Formula	Space group	Case	Method	Result
GeAs2O7	P2_1/c, No. 14	(100)-oriented surface, atoms: as cut	r2SCAN+rVV10	surface semilocal ionisation energy 8.91 eV; surface semilocal electron affinity 5.32 eV
PtSrBaSi	R3m, No. 160	-	r2SCAN+rVV10	colour CIELAB (L*) 76; colour CIELAB (a*) 5; colour CIELAB (b*) 9; colour CIELAB (C*) 10